Task: estimate the vdW-DF-cx result for Ti2HfNi (P4/mmm).
Answer: unit-cell volume (4 atoms) 63.74 Å³

Q: What does r²SCAN give for SrMoSiO6 (P1)?
A: The unit-cell volume (Z = 8) is 1010 Å³.

Q: What does PBEsol give for WNi8 (I4/mmm)?
A: The conventional cell volume is 195.4 Å³, the number of atoms in the cell is 18 and the volume per atom is 10.86 Å³.

Task: estimate the r²SCAN result for Rb2U3O9 (Pmmm).
Answer: unit cell volume 246.1 Å³ and number of atoms in the cell 14

Task: estimate the r²SCAN result for TiTaMo2 (F-43m).
Answer: unit-cell volume (16 atoms) 259.4 Å³ and volume per atom 16.21 Å³

Task: estimate the r²SCAN result for NbWC2 (Pmm2).
Answer: unit cell volume (4 atoms) 43.99 Å³ and volume per atom 11.00 Å³

Task: estimate the SevenNet-0 (machine-learned potential) result for Zr3Pd (Pm-3n).
Answer: volume of the unit cell 163.8 Å³ and number of formula units Z 2

Task: estimate the r²SCAN result for SrCaMgTeO6 (Cm).
Answer: cell volume 241.9 Å³ and number of atoms in the cell 20